Computed values

* Zr3Ga5 (Cmcm): r²SCAN magnetic moment 0.00 μB per atom
* LaOs2 (P63/mmc): PBE0 magnetic moment 0.00 μB per atom
* EuPd₂Pt₂Ag (Imm2, no. 44): vdW-DF-cx+U magnetic moment 1.16 μB per atom
* CsNa₂FeO₃ (Cmcm, no. 63): r2SCAN+U magnetic moment 0.00 μB per atom
* Lu3O4 (P21/c): r²SCAN magnetic moment 0.00 μB per atom
* Rb₄IO₆ (R-3c, no. 167): r²SCAN magnetic moment 0.09 μB per atom
* Na2CrCl4 (P21/c): r2SCAN+U magnetic moment 0.00 μB per atom
* Ti₉Ta₃Sn₃C₈As₃ (Pm, no. 6): r²SCAN magnetic moment 0.00 μB per atom